Within r²SCAN, FeInReO<sub>6</sub> (iron indium rhenium oxide) (space group #113) is found to have a magnetic moment of 0.00 μB per formula unit.
Within r²SCAN, CsBC<sub>8</sub> (space group #194) is found to have a magnetic moment of 0.00 μB per formula unit.
Within r²SCAN, W8Fe (space group I4/mmm) is found to have a magnetic moment of 0.00 μB per formula unit.
AgNiFeF<sub>6</sub> (silver nickel iron fluoride) (space group #102) was studied in PBE+U, where its magnetic moment equals 3.00 μB per formula unit.
Within r2SCAN+U+rVV10, TlCdCoCl<sub>5</sub> (thallium cadmium cobalt chloride) (space group #15) is found to have a magnetic moment of 0.00 μB per formula unit.
Y3Rh2Si3 (space group Cmcm) was studied in r²SCAN, where its magnetic moment equals 0.00 μB per formula unit.
Mn<sub>2</sub>SbAs (space group #187) was studied in GGA-PBE, where its magnetic moment equals 5.93 μB per formula unit.
MnNi<sub>5</sub>Sn<sub>2</sub>N<sub>2</sub> (manganese nickel tin nitride) (space group #139) was studied in GGA-PBEsol (remark: another spin order may be lower), where its magnetic moment equals 2.63 μB per formula unit.
Within r2SCAN+rVV10, K<sub>3</sub>Ba<sub>3</sub>AsP<sub>2</sub> (space group #44) is found to have a magnetic moment of 0.00 μB per formula unit.
Within HSE, iron orthotitanate (space group #227) is found to have a magnetic moment of 0.00 μB per formula unit.
Within r²SCAN, Nb<sub>2</sub>GeB<sub>2</sub> (space group #59) is found to have a magnetic moment of 0.00 μB per formula unit.
Mn<sub>2</sub>CuAl<sub>5</sub> intermetallic (space group #38) was studied in HSE (remark: another spin order may be lower), where its magnetic moment equals 5.58 μB per formula unit.
Zn<sub>13</sub>Ga<sub>2</sub>O<sub>16</sub> (zinc gallium oxide) (space group #139) was studied in r²SCAN, where its magnetic moment equals 0.00 μB per formula unit.
Within PBE+D2, In<sub>2</sub>MnNi intermetallic (space group #123) (remark: another spin order may be lower) is found to have a magnetic moment of 3.23 μB per formula unit.
Pd<sub>3</sub>Ni<sub>5</sub> intermetallic (space group #123) was studied in GGA-PBEsol, where its magnetic moment equals 4.4 μB per formula unit.
Within r²SCAN, Mg<sub>2</sub>MnWN<sub>4</sub> (magnesium manganese tungsten nitride) (space group #2) (remark: the magnetic order is undecided) is found to have a magnetic moment of 2.0 μB per formula unit.